Q: What does r²SCAN+rVV10 give for Cs<sub>4</sub>SnCl<sub>6</sub> (space group R-3c, no. 167)?
A: The Cl 3p-band center vs. VBM (occupied states) is -2.16 eV.